TiSi₂/BeTe(001) Schottky contact
functional: r2SCAN
interfacial energy: 1.28 J/m2

Cd₃ZnTe₄ (cadmium zinc telluride) in No. 215, Li_Cd center
functional: HSE06
(0/-1) defect level above the top of the valence band: 0.08 eV
(0/-1) defect level below the bottom of the conduction band: 1.63 eV

Sr₃UO₆ (tristrontium uranate) in No. 14
functional: r2SCAN
nearest-neighbour U–O distance: 2.07 Å
nearest-neighbour Sr–O distance: 2.44 Å

Tm₅S₇ (thulium sulfide) in No. 12
functional: r2SCAN
interband part of Im ε(ω) at a photon energy of 3 eV: 0.45
interband part of Im ε(ω) at a photon energy of 5 eV: 8.6